crystal  symmetry  functional  remark  total spin moment [μB per formula unit]
CuLiNi₄  P2/m, no. 10  DFT-r2SCAN  another spin order may be lower  2.42
L10 GaMn  P4/mmm, no. 123  DFT-r2SCAN  other calculations of this phase find no net moment  2.84